DFT results

Compound; Space group; Theory; Result
monoclinic ZnCdMg6O8; P2/m, no. 10; vdW-DF-C09; "volume of the conventional unit cell (16 atoms) 160.5 Å³; volume per atom 10.03 Å³"
orthorhombic GaNa3SiO5; Pna21, no. 33; r2SCAN meta-GGA; volume of the conventional unit cell (40 atoms) 503.2 Å³